Task: estimate the WC result for Ba2CoVO6 (Fm-3m) (remark: doubtful: the run may have ended in a false, metastable or unconverged electronic or spin state).
Answer: unit-cell volume (40 atoms) 483.7 Å³

Q: What does PET-MAD-S 1.6 (machine-learned potential) give for C3SiV4 (No. 194)?
A: The unit-cell volume is 161.7 Å³, the number of formula units Z is 2 and the volume per atom is 10.10 Å³.